First-principles data

crystal & space group & functional & result \\
\hline
Ba4B8TeO19 & Cc & DFT (r2SCAN) & Te-site Vzz 9.38 ×10²¹ V/m²; asymmetry parameter of the electric field gradient at Te 0.38 \\
Sm2Pd2Cd intermetallic & P4/mbm & DFT (r2SCAN) & Pd-site Vzz 9.64 ×10²¹ V/m²; asymmetry parameter of the electric field gradient at Pd 0.49; Pd quadrupolar coupling magnitude 154 MHz; highest-frequency Pd NQR line 44.2 MHz; Cd-site Vzz 5.98 ×10²¹ V/m²; asymmetry parameter of the electric field gradient at Cd 0.00 \\
Rb3KU2Se6 & C2/m & r2SCAN+rVV10 & K-site Vzz 1.90 ×10²¹ V/m²; asymmetry parameter of the electric field gradient at K 0.75; K quadrupolar coupling magnitude 2.76 MHz; highest-frequency K NQR line 1.51 MHz \\
BaAg2Bi2 & P21/m & r2SCAN+rVV10 & Ba-site Vzz 2.27 ×10²¹ V/m²; asymmetry parameter of the electric field gradient at Ba 0.23; Ba quadrupolar coupling magnitude 12.9 MHz; highest-frequency Ba NQR line 6.53 MHz \\
Rb3Ag2RhCl9 & P-3m1 & r2SCAN+rVV10 & Ag-site Vzz 0.38 ×10²¹ V/m²; asymmetry parameter of the electric field gradient at Ag 0.00; Rh-site Vzz -0.49 ×10²¹ V/m²; asymmetry parameter of the electric field gradient at Rh 0.00 \\
LiAsF6·3H2O & P63mc & r2SCAN+rVV10 & Li-site Vzz 0.023 ×10²¹ V/m²; asymmetry parameter of the electric field gradient at Li 0.00; Li quadrupolar coupling magnitude 0.022 MHz; highest-frequency Li NQR line 0.011 MHz; H-site Vzz 4.16 ×10²¹ V/m²; asymmetry parameter of the electric field gradient at H 0.11 \\
WMo2Se2S4 & P-6m2 & r2SCAN+rVV10 & W-site Vzz -14.1 ×10²¹ V/m²; asymmetry parameter of the electric field gradient at W 0.00; Mo-site Vzz -8.19 ×10²¹ V/m²; asymmetry parameter of the electric field gradient at Mo 0.00; Mo quadrupolar coupling magnitude 4.36 MHz; highest-frequency Mo NQR line 1.31 MHz \\
Ni(VO)2(PO4)2·4H2O & I4/m & r2SCAN+U & P-site Vzz 0.91 ×10²¹ V/m²; asymmetry parameter of the electric field gradient at P 0.00 \\
HfRu5Al4 & P4/mmm & DFT (r2SCAN) & Hf-site Vzz -0.99 ×10²¹ V/m²; asymmetry parameter of the electric field gradient at Hf 0.00; Hf quadrupolar coupling magnitude 80.6 MHz; highest-frequency Hf NQR line 17.3 MHz \\
BaAgAu2In & I-4m2 & DFT (r2SCAN) & Ba-site Vzz 4.83 ×10²¹ V/m²; asymmetry parameter of the electric field gradient at Ba 0.00; Ba quadrupolar coupling magnitude 27.6 MHz; highest-frequency Ba NQR line 13.8 MHz; Ag-site Vzz 1.43 ×10²¹ V/m²; asymmetry parameter of the electric field gradient at Ag 0.00 \\
LaFeCo3B (lanthanum iron cobalt boride) & P6/mmm & DFT (r2SCAN) & Fe-site Vzz -9.11 ×10²¹ V/m²; asymmetry parameter of the electric field gradient at Fe 0.00; Co-site Vzz 1.87 ×10²¹ V/m²; asymmetry parameter of the electric field gradient at Co 0.74; Co quadrupolar coupling magnitude 19.0 MHz; highest-frequency Co NQR line 3.82 MHz \\
La3Rh2Zn2Si4 (lanthanum rhodium zinc silicide) & Immm & DFT (r2SCAN) & Rh-site Vzz -5.55 ×10²¹ V/m²; asymmetry parameter of the electric field gradient at Rh 0.01; Zn-site Vzz 3.54 ×10²¹ V/m²; asymmetry parameter of the electric field gradient at Zn 0.01; Zn quadrupolar coupling magnitude 10.4 MHz; highest-frequency Zn NQR line 3.13 MHz \\